## orthorhombic MnCr2TeO8 [Cmmm], at 300 K
r²SCAN+U results
frequency below which phonons contribute 50% of κ_L in 100 nm grains: 150 cm⁻¹
frequency below which phonons contribute 90% of κ_L in 100 nm grains: 330 cm⁻¹

## tetragonal Ba5Y8Mn4O21 [I4/m], 3d5/2 core orbital of yttrium
DFT-HSE06 results
binding energy below the valence band edge: 154.86 eV

## rhombohedral Sc4RhNi2Zn [R-3m]
DFT (LDA) results
N(E) within ~0.2 eV of E_F: 0.663 states/eV per atom

## alluaudite-type AgNi3(HPO4)2(PO4)
r²SCAN+U results
energy above hull (E_hull): 0.0 meV atom⁻¹
mass density: 4.49 g cm⁻³

## rhombohedral CuTaF6 [R-3], free carriers (electrons)
HSE06 + SOC results
remark: The electrons are so heavy that they may hop rather than move in bands, which the calculation assumes
Seebeck coefficient at 600 K and a carrier concentration of 1e+18 cm⁻³: -882 uV/K
Seebeck coefficient at 600 K and a carrier concentration of 1e+19 cm⁻³: -684 uV/K
Seebeck coefficient at 600 K and a carrier concentration of 1e+20 cm⁻³: -485 uV/K
Seebeck coefficient at 600 K and a carrier concentration of 1e+21 cm⁻³: -285 uV/K

## monoclinic Hf3Zr2Co2 [C2/m]
DFT-r2SCAN results
minimum hafnium–cobalt bond distance d_min: 2.56 Å
minimum zirconium–cobalt bond distance d_min: 2.66 Å

## Sr3Rh2Cu [R-3c]
DFT-r2SCAN results
R at λ = 450 nm: 42 %
R at λ = 550 nm: 46 %
R at λ = 633 nm: 48 %
R at λ = 650 nm: 48 %

## orthorhombic In2S3 (indium sulfide) [Pbam], 2D form, 2 layers
r²SCAN+D3(BJ)-ATM results
cleavage energy: 0.33 J m⁻²

## orthorhombic YNiSn3 [Pbcm]
r²SCAN+DMFT at 600 K with a fixed double counting, paramagnetic results
band gap of the paramagnetic state from DMFT: 0.0 eV
correlation-induced mass enhancement calculated with DMFT: 1.07
DMFT Sommerfeld coefficient per mole of formula units: 5.2 mJ/(mol K²)
highest DMFT-calculated instantaneous local moment along the quantization axis: 0.97 Bohr magnetons
max. long-lived local moment m_z (DMFT, PM phase): 0.05 Bohr magnetons

## cubic Ti2MoAu [Fm-3m]
DFT-r2SCAN results
mass density: 10.09 g cm⁻³
decomposition energy (negative if stable): 77 meV atom⁻¹
atomization energy per atom: 4.90 eV atom⁻¹
total density of states (TDOS) at E_F: 0.98 per eV per atom

## cubic Rb3CoH6 [Fm-3m]
DFT-r2SCAN results
bulk modulus B: 26 GPa

## orthorhombic LaSi (lanthanum monosilicide) [Cmcm]
DFT-r2SCAN results
mass density: 5.35 g cm⁻³
decomposition energy (negative if stable): -32 meV atom⁻¹
atomization energy per atom: 5.11 eV atom⁻¹
total density of states (TDOS) at E_F: 0.46 per eV per atom
lab value: LaSi (orthorhombic, Pnma): density 5.386 g/cm³ (X-ray density)

## rhombohedral CsBrO3 (cesium bromate) [R3m]
DFT-r2SCAN results
elastic stiffness constant C11: 39.8 GPa
elastic stiffness constant C12: 13.1 GPa
elastic stiffness constant C13: 11.6 GPa
elastic stiffness constant C33: 27.9 GPa
elastic stiffness constant C44: 11.4 GPa
elastic stiffness constant C14: -3.3 GPa

## double perovskite lanthanum magnesium titanate, on the r2SCAN structure
HISS results
calculated E_g: 5.73 eV

## trigonal ZrPtS3Te [P3m1], +0.5% biaxial strain in the (0001) plane
r²SCAN+D3(BJ) results
lowest zone-center optical phonon frequency (negative if imaginary): 28.28 cm⁻¹

## Fm-3m LaBi(100) on Fm-3m LuN(100), fit 2
r²SCAN+rVV10 results
minimum interfacial distance: 2.50 Å
interfacial dipole shift: 0.717 eV

## monoclinic ordered Si2.5Ge1.5C [Cm]
DFT-r2SCAN results
N(E) within ~0.2 eV of E_F: 0.064 states/eV per atom

## rhombohedral Sn3PtS8 [R-3m], 2D form, 1 layer
r²SCAN+D3(BJ) results
cleavage energy: 0.29 J m⁻²

## delafossite LaCuO2 [R-3m], neutral Cu vacancy, Cu-rich
DFT-r2SCAN results
E_f: 1.76 eV

## monoclinic RbMnSbTe3 [P2_1/m]
r²SCAN+rVV10 results
net magnetization: 0.00 μB per atom

## monoclinic MgP3O9 [Cc]
DFT-r2SCAN results
phosphorus 3p occupation number per atom: 1.1
phosphorus 3p band centre (filled states only, valence band top at zero): -5.62 eV
oxygen 2p occupation number per atom: 5.0
oxygen 2p band centre (filled states only, valence band top at zero): -2.82 eV

## monoclinic CsAgZn2Cl6 [C2/c]
r²SCAN+rVV10 results
electron effective mass m*: 0.41 m₀

## β-BaHfP2O8
AM05 results
calculated lowest direct bandgap: 4.594 eV

## monoclinic C9H13NO4 [Cc]
r²SCAN+rVV10 results
electron effective mass m*: 5.30 m₀